First-principles data

Q: What does DFT-LDA give for CoGa2Se4 (space group I-42m) ((001) biaxial strain, ε = +1.5%)?
A: The magnetization M is 0.00 μB/atom.

Task: estimate the r²SCAN result for Sc3Sb4 (space group P4/nmm).
Answer: cell volume per atom 25.5 Å3/atom